{"compound": "LaSbSiO6", "space_group": "P-31c", "method": "r2SCAN meta-GGA", "unit-cell volume [Å³]": 227.5, "number of atoms in the cell": 18, "volume per atom [Å³]": 12.64}
{"compound": "NbMo3", "space_group": "P42/mmc", "method": "HSEsol+SOC", "unit cell volume [Å³]": 127.2, "number of atoms in the cell": 8, "volume per atom [Å³]": 15.91}
{"compound": "Sr9B8O7N12", "space_group": "Pm", "method": "r2SCAN+rVV10", "unit cell volume (Z = 1) [Å³]": 491.4}
{"compound": "LiZnPTeSe3", "space_group": "P1", "method": "PET-OMAD-S (machine-learned potential)", "cell volume V [Å³]": 179.6, "number of formula units Z": 1}